Calculated properties

GGA-PBEsol predicts that SrCaCu4Si4 [Cmmm] has a conventional cell volume of 326.9 Å³, a number of formula units Z of 2 and a volume per atom of 16.35 Å³. optB86b-vdW gives Zr3I2Cl [Cm] a conventional cell volume (24 atoms) of 653.8 Å³. r2SCAN-L predicts that Co2NiGe2 [R3m] has a conventional cell volume (hexagonal axes, 15 atoms) of 180.2 Å³ and a volume per atom of 12.01 Å³. r²SCAN predicts that Rh2Pt9Zn [P4/mmm] has a conventional cell volume of 178.4 Å³ and a number of atoms in the cell of 12. HISS gives Y3AuZn2 [P4/mmm] a conventional cell volume of 138.4 Å³ and a number of atoms in the cell of 6. SevenNet-0 (machine-learned potential) predicts that CuInO2 [P4mm] has a conventional cell volume of 55.29 Å³ and a number of formula units Z of 1. GGA-PBEsol gives SrMgAg2Zn [C2] a conventional cell volume (Z = 2) of 222.7 Å³. MACE-MPA-0 (machine-learned potential) predicts that BaSrIn2As2 [Pm] has a conventional cell volume of 187.4 Å³, a number of formula units Z of 1 and a volume per atom of 31.24 Å³. r2SCANh predicts that Zn32O16TeSe15 [I-4] has a conventional cell volume of 2111 Å³, a number of atoms in the cell of 128 and a volume per atom of 16.49 Å³. rVV10 gives CoBiS4 [C2/m] a conventional cell volume (12 atoms) of 248.6 Å³. HSE predicts that Li2Hf3O7 [P6_3] has a conventional cell volume of 267.4 Å³, a number of atoms in the cell of 24 and a volume per atom of 11.14 Å³. MACE-MPA-0 (machine-learned potential) predicts that HfCo5NiGe6 [Cmm2] has a conventional cell volume (26 atoms) of 347.5 Å³. r²SCAN gives Ge3Pb2C3 [Fmm2] a conventional cell volume (Z = 4) of 560.7 Å³. PET-MAD-S 1.6 (machine-learned potential) gives Sr2SnTiO6 [P4/mmm] a conventional cell volume of 127.0 Å³, a number of formula units Z of 1 and a volume per atom of 12.70 Å³. r2SCAN+rVV10 gives SrCu2Bi2 [P2_1/m] a conventional cell volume of 240.2 Å³ and a number of formula units Z of 2. RPBE predicts that NaCl-type CuCl has a conventional cell volume of 145.2 Å³ and a number of atoms in the cell of 8. r²SCAN predicts that SrRuOsP2 [I-4m2] has a conventional cell volume of 185.5 Å³ and a number of atoms in the cell of 10. PET-MAD-S 1.6 (machine-learned potential) predicts that La3Cu2Zn4 [C2/m] has a conventional cell volume of 393.5 Å³ and a number of formula units Z of 2. r2SCAN+D3(BJ)-ATM gives GaAl3As4 [Amm2] a conventional cell volume of 361.7 Å³, a number of atoms in the cell of 16 and a volume per atom of 22.61 Å³. r²SCAN predicts that Mg2PtRhCu4 [I4/mmm] has a conventional cell volume (Z = 2) of 214.2 Å³. r2SCAN+rVV10 predicts that CsOH [Pnma] has a conventional cell volume (Z = 4) of 213.8 Å³ and a volume per atom of 17.82 Å³. HSE gives Ti4Nb4Mo4CoCu3 [P-43m] a conventional cell volume of 246.4 Å³ and a number of formula units Z of 1. r2SCAN+U gives Cs2KMn3F12 [C2/c] a conventional cell volume (Z = 4) of 1196 Å³. BEEF-vdW predicts that Cd2Hg3Se5 [R3m] has a conventional cell volume (hexagonal axes) of 941.6 Å³, a number of atoms in the cell of 30 and a volume per atom of 31.39 Å³. GGA-PBEsol predicts that Ti3Si5C8 [P3m1] has a conventional cell volume of 181.2 Å³ and a number of formula units Z of 1. r²SCAN gives Y7Mg3Ge8 [P2_1] a conventional cell volume (36 atoms) of 801.0 Å³. r²SCAN gives SrMgTl2 [Fm-3m] a conventional cell volume of 453.1 Å³ and a number of formula units Z of 4. GGA-PBEsol gives Pd2Ga3 [P-3m1] a conventional cell volume (Z = 1) of 80.36 Å³ and a volume per atom of 16.07 Å³. GAM predicts that V3W2 [Fmmm] has a conventional cell volume of 287.3 Å³, a number of formula units Z of 4 and a volume per atom of 14.37 Å³. PET-MAD-S 1.6 (machine-learned potential) predicts that Sc5Y2N7 [R-3m] has a conventional cell volume (hexagonal axes) of 513.3 Å³ and a number of atoms in the cell of 42. optB88-vdW predicts that SnReS2Se2 [P3m1] has a conventional cell volume (Z = 1) of 134.0 Å³. PBE+U predicts that 1T-NiTe2 [P-3m1] has a conventional cell volume (3 atoms) of 82.29 Å³ and a volume per atom of 27.43 Å³.